- cotunnite HfO2 [Pnma], Ru substituting for Hf, 1 in 8: HSE06 (remark: doubtful: differences from other cells or methods may come from unequal k-meshes, smearings or other settings) largest spin moment on one atom 1.320 μB
- ICl3 (iodine trichloride) [P21/c, No. 14], Cl-site vacancy (VCl), site 4e at 0.29 0.08 0.32: HSE06 transition level above valence band (+1/0) 0.97 eV, transition level below conduction band (+1/0) 1.92 eV, transition level above valence band (0/-1) 1.56 eV, transition level below conduction band (0/-1) 1.32 eV
- BiInSb2Te6 [Cm, No. 8]: r²SCAN+D3(BJ) lowest optical phonon at the zone centre (negative if imaginary) 35.27 cm⁻¹
- ordered Zn0.5Hg0.5S [Pmn21, No. 31], -0.75% biaxial strain in the (001) plane: Stillinger-Weber (force field) volume 24.5 Å³/atom
- La7SiBi2N2 [I4/mmm, No. 139]: r²SCAN+rVV10 interband ε2 (3 eV) 11, interband ε2 (5 eV) 8.7
- YPdSn3 [Cmmm]: r2SCAN colour CIELAB (L*) 81, colour CIELAB (a*) 0.00, colour CIELAB (b*) 2, colour CIELAB (C*) 2
- La2Ag3Pd [Pmm2, No. 25], on the lattice of La2Ag3Ni: r2SCAN mean distance to the nearest neighbour 2.823 Å, mean distance from the Pd site to its 9 nearest neighbours 3.037 Å
- RbAlF4 (rubidium tetrafluoroaluminate) [P4/mmm, No. 123]: r2SCAN electron Frohlich coupling 4.88, electron polaron binding 215 meV, electron polaron mass 1.9 m_e, mean longitudinal polar phonon 41 meV
- BaLaAuTe3 [P21/m]: r²SCAN+rVV10 volume 35.1 Å³/atom
- C16H14IN3S2 [P1, No. 1]: B1WC calculated smallest direct gap 3.919 eV
- Mg2YAs2 [P-3m1, No. 164], (0001) facet, 13.7 Å film: BEEF-vdW work function 2.64 eV
- Cs3Te2S [P-62m, No. 189]: r²SCAN+rVV10 hole mass (in the ab plane) 22 m_e, hole mass (along c) 0.77 m_e
- Bi2UO6 [P-3m1], (11-20) surface: r2SCAN surface energy 0.61 J/m2
- BaAgScS3 [P21/m], electrons: r²SCAN + SOC (remark: The undoped crystal's own electrons and holes change the coefficient by 10 μV/K or more up to 10¹⁸ per cm³ at 900 K, and the second set's often at heavier doping and lower temperature too. Those values hang on the gap, and on giving electrons and holes the same relaxation time. r2SCAN usually makes a gap too narrow. HSE06 gives these bands a gap of 1.66 eV) Seebeck coefficient at 900 K (doping 1e+18 per cm³) -571 μV/K, Seebeck coefficient at 900 K (doping 1e+19 per cm³) -397 μV/K, Seebeck coefficient at 900 K (doping 1e+20 per cm³) -206 μV/K, Seebeck coefficient at 900 K (doping 1e+21 per cm³) -59 μV/K
- Sr2NiIr3Ga4 [P-4m2, No. 115]: r2SCAN unscreened plasma energy of free electrons 3.60 eV, least unscreened plasma energy over polarisations 3.07 eV, lowest plasmon 13.59 eV, plasmonic quality −ε1/ε2 at 633 nm 0.30, sunlight absorbed by an opaque piece 38 %, daylight through a 10 nm film 25 %
- P2/c LuTaO4(11-1) on a P2/c InNbO4(11-1) substrate: r²SCAN+rVV10 work of separation 2.53 J/m², shortest distance across 1.97 Å, interface dipole 0.0431 eV
- LaPtSb [P63mc, No. 186]: r²SCAN+rVV10 interband ε2 (3 eV) 13, interband ε2 (5 eV) 8.0
- B2Al4P5As [P3m1, No. 156]: r2SCAN formation energy -0.35 eV/atom
- SrCuGe3 [I4mm, No. 107]: HSE06 (remark: without LO-TO splitting) highest zone-center phonon frequency 228 cm-1
- SmRhGe3 [I4mm, No. 107]: r2SCAN bulk modulus 110 GPa
- P21/c La2SiO5(100) on a Pmc21 ScAlN2(110) [wurtzite (10-10)] substrate: r²SCAN+rVV10 work of separation 1.53 J/m², shortest distance across 1.84 Å, interface dipole -0.739 eV
- BaSrPtGa [R3m, No. 160]: r²SCAN+rVV10 layer net moment 0.51 μB per formula unit, layer thickness between outermost nuclei 3.96 Å, layer strain when freed 1.2 %, layer spacing in the crystal 8.36 Å, shortest contact between layers 4.92 Å
- R-3 YI3(0001) on F-43m GaP(111)A, fit 2: r²SCAN+rVV10 work of separation 0.446 J/m², shortest distance across 2.53 Å, interface dipole 0.236 eV
- Cs4SrPb3F12 [Im-3m]: r2SCAN energy above hull 16 meV/atom, cohesive energy 4.11 eV/atom, density 5.45 g/cm³, formation energy with spin-orbit coupling -2.883 eV/atom
- Fe5IrSi2 [P-4m2, No. 115]: r2SCAN field gradient Vzz (Si) 0.49 ×10²¹ V/m²
- Pm5Ag3 [I4/mcm, No. 140]: r2SCAN density 7.83 g/cm³, energy above competing phases 44 meV/atom, states at Fermi level 0.95 per eV per atom
- Ba2MgAsP [Cmc21, No. 36]: r²SCAN+rVV10 shifted to the HSE06 gap refractive index at long wavelengths 2.79, electronic permittivity 7.78, refractive index at 589 nm 3.37, birefringence at long wavelengths 0.085, birefringence at 589 nm 0.115, onset of direct absorption at 1 per μm 1.85 eV
- La3Au8Al3 [P-1, No. 2], neutral La-site vacancy (VLa) (8-fold site), 28-atom cell: PBEsol density of states within about 0.4 eV of the Fermi level 0.499 states/eV per atom
- CaMgCo2Si2 [P-3m1, No. 164]: PET-OMat-S (machine-learned potential) lowest optical phonon at the zone centre (negative if imaginary) 150.0 cm⁻¹
- CsAgMoBr6 [C2]: HSE06 calculated band gap 0.82 eV
- ordered In0.5Al0.5P [P-4m2, No. 115], P-site vacancy (VP): HSE06 transition level above valence band (+3/+1) 0.14 eV, transition level below conduction band (+3/+1) 2.13 eV, transition level above valence band (+1/0) 1.54 eV, transition level below conduction band (+1/0) 0.73 eV, transition level above valence band (0/-1) 1.81 eV, transition level below conduction band (0/-1) 0.46 eV
- ZnNi(CN)4 (zinc tetracyanonickelate) [P42/mcm, No. 132]: r²SCAN + SOC r2SCAN gap with the coupling 3.41 eV